PBEsol gives zircon-type LuPO4 (I41/amd) (at 3 GPa) an a-axis length of 6.744 Å, a cell length c of 5.931 Å, a density of 6.646 g/cm^3, a mean NN distance of 1.658 Å, a shortest O nearest-neighbour distance of 1.544 Å and a distance from O to its farthest first-shell neighbor of 1.544 Å. As measured, LuPO4 (I41/amd) at ambient pressure has a density of 6.53 g/cm³. As measured, LuPO4 (zircon, I41/amd) at ambient pressure has a = 6.798, c = 5.961 Å.
PBEsol gives wurtzite carborundum (under biaxial strain of -0.8% in the (11-20) plane) an a-axis length of 3.059 Å, a cell length c of 5.007 Å, a density of 3.264 g/cm^3, a mean NN distance of 1.872 Å, a shortest Si nearest-neighbour distance of 1.872 Å and a distance from Si to its farthest first-shell neighbor of 1.885 Å. When unstrained SiC (2H wurtzite, P63mc) is measured, the density is 3.2 g/cm³ (single crystal, X-ray density, X-ray diffraction). When unstrained SiC (2H, P63mc) is measured, a = 3.08 Å (approximate value).
PBEsol predicts that Ga2AlN3 (Cm) has an a-axis length of 11.62 Å, a lattice parameter b of 3.158 Å and a cell length c of 7.494 Å.
PBE gives BaSc2TiO6 (R32) (at 5 GPa) an a-axis length of 5.595 Å, a cell length c of 14.32 Å, a density of 4.761 g/cm^3, a mean NN distance of 1.979 Å, a shortest Ti nearest-neighbour distance of 1.837 Å and a distance from Ti to its farthest first-shell neighbor of 1.837 Å.
PBEsol gives Zn2STe (R3m) (under biaxial strain of +1.5% in the (0001) plane) an a-axis length of 4.105 Å, a cell length c of 19.67 Å, a density of 5.041 g/cm^3, a mean NN distance of 2.410 Å, a shortest S nearest-neighbour distance of 2.309 Å and a distance from S to its farthest first-shell neighbor of 2.449 Å.
PBEsol predicts that zinc-blende ZnSe (F-43m) has an a-axis length of 5.638 Å, a density of 5.350 g/cm^3, a mean NN distance of 2.441 Å and a smallest separation between any zinc atom and another atom of 2.441 Å. Measurements on ZnSe (F-43m) find a = 5.66 Å (cF8) and a density of 5.264 g/cm³ (cubic, single crystal, 300 K).
LDA gives alpha-cristobalite silicon(IV) oxide an a-axis length of 4.956 Å and a cell length c of 6.887 Å. Measurements on it find a = 4.97, c = 6.93 Å (α-cristobalite, 298 K).
PBEsol gives GaBAs2 (R3m) an a-axis length of 3.690 Å, a cell length c of 18.48 Å, a density of 5.266 g/cm^3, a mean NN distance of 2.177 Å, a shortest B nearest-neighbour distance of 2.064 Å and a distance from B to its farthest first-shell neighbor of 2.223 Å.
PBEsol gives antifluorite dilithium sulfide an a-axis length of 5.655 Å, a density of 1.688 g/cm^3 and a mean NN distance of 2.449 Å. In the lab, it shows a = 5.71 Å (fluorite, X-ray diffraction) and a density of 1.66 g/cm³.
PBEsol predicts that L12 PdCu3 (Pm-3m) has an a-axis length of 3.657 Å, a density of 10.09 g/cm^3, a mean NN distance of 2.586 Å and an avg. distance from Pd to its 12 NNs of 2.586 Å. Experimentally, it has a = 3.662 Å (α', ordered Cu3Au type).
PBEsol predicts that hexagonal cadmium(II) telluride has an a-axis length of 4.591 Å, a cell length c of 7.529 Å, a density of 5.800 g/cm^3, a mean NN distance of 2.814 Å and a smallest separation between any cadmium atom and another atom of 2.814 Å. In the lab, CdTe (P63mc) shows a = 4.57, c = 7.47 Å (wurtzite, 298 K) and a density of 5.9 g/cm³ (wurtzite, 300 K).
PBEsol gives HfMoN2 (P-6m2) an a-axis length of 2.975 Å and a cell length c of 5.516 Å.
PBEsol gives In2Al3P3As2 (R3m) an a-axis length of 4.045 Å, a cell length c of 49.43 Å, a density of 3.936 g/cm^3, a mean NN distance of 2.412 Å, a shortest As nearest-neighbour distance of 2.467 Å and a distance from As to its farthest first-shell neighbor of 2.627 Å.
PBEsol predicts that hcp elemental cadmium (P6_3/mmc) has an a-axis length of 2.937 Å, a cell length c of 5.646 Å, a density of 8.851 g/cm^3, a mean NN distance of 2.937 Å, a shortest Cd nearest-neighbour distance of 2.937 Å and a distance from Cd to its farthest first-shell neighbor of 3.293 Å. As measured, it has a = 2.973, c = 5.605 Å (hcp, 293 K) and a density of 8.648 g/cm³ (hexagonal).
PBEsol gives elemental barium-I (at 4.5 GPa) an a-axis length of 4.378 Å, a density of 5.436 g/cm^3, a mean NN distance of 3.791 Å, a shortest Ba nearest-neighbour distance of 3.791 Å, a distance from Ba to its farthest first-shell neighbor of 3.791 Å and a ΔV/V of -27.90 %. Experimentally, Ba (bcc, Im-3m) at ambient pressure has a = 5.02 Å and a density of 3594 kg/m³, or 3.594 g/cm³.
PBEsol gives KI (Fm-3m) an a-axis length of 7.014 Å, a density of 3.196 g/cm^3, a mean NN distance of 3.507 Å and an avg. distance from K to its 6 NNs of 3.507 Å. In the lab, it shows a = 7.05 Å (298 K) and a density of 3.13 g/cm³ (cubic, specific gravity).